PBE predicts that the (0001) surface of MoRu3 (P63/mmc) (6.4 Å film) has a mean density of states in a window of roughly ±0.2 eV centred on EF of 1.216 states/eV per atom. LDA predicts that AlTi2C MAX phase (biaxial ε∥ = -2%, (0001) plane) has a mean density of states in a window of roughly ±0.2 eV centred on EF of 0.366 states/eV per atom, a ΔE vs. the undeformed cell of 13.35 meV atom⁻¹ and an average of the two in-plane principal stresses (tension taken as positive) of -7.995 GPa.